Calculated properties

At the DFT-r2SCAN level, Nb₂PdCu [P4/mmm] shows a CIE L* of 82, a colour parameter a* of 3, a CIELAB b* of 11 and a metric chroma C*_ab of 12.
At the DFT (LDA) level, Ca4TeSe3 [R-3m] shows a mean atomic volume of 25.8 Å³ per atom.